{"formula": "LaCr4Se8", "sg": "R-3m", "case": "temp. 600 K", "xc": "DFT (r2SCAN)", "median free path (heat carriers) [nm]": 14, "median speed (heat carriers) [km/s]": 1.9, "median lifetime (heat carriers) [ps]": 7.6}
{"formula": "AgZn2BO4", "sg": "I-42m", "xc": "DFT (PBEsol)", "hole mass (harmonic mean over directions) [m_e]": 1.425, "shear modulus (Hill average) [GPa]": 44.86, "Young's modulus (Hill average) [GPa]": 123.2, "elastic constant C11 [GPa]": 233.6, "elastic constant C12 [GPa]": 161.8}
{"formula": "α-quartz SiO2", "sg": "P3221", "case": "interstitial F next to interstitial H", "xc": "DFT (r2SCAN)", "metastable transition level above valence band (0/-1) [eV]": 6.71, "metastable transition level above valence band (-1/-2) [eV]": 4.46}
{"formula": "In3Al2P4As", "sg": "R3m", "xc": "DFT (PBEsol)", "bulk modulus [GPa]": 71}
{"formula": "VWCo6", "sg": "P-6m2", "xc": "r2SCAN + SOC", "orbital moments (spins along c, V) [μB]": -0.013, "orbital moments (spins along a, V) [μB]": -0.011}
{"formula": "Mg4NiBi", "sg": "Immm", "xc": "DFT (r2SCAN)", "unscreened plasma energy of free electrons [eV]": 3.82, "least unscreened plasma energy over polarisations [eV]": 3.19, "lowest plasmon [eV]": 12.02, "plasmonic quality −ε1/ε2 at 633 nm": 0.19, "sunlight absorbed by an opaque piece [%]": 38, "daylight through a 10 nm film [%]": 18}
{"formula": "Ca3Zn2In", "sg": "P4/mmm", "xc": "DFT (r2SCAN)", "formation energy [eV/atom]": -0.35}
{"formula": "RbPtF6", "sg": "R-3m", "xc": "DFT (PBEsol)", "lowest optical phonon at the zone centre (negative if imaginary) [cm⁻¹]": -27.96}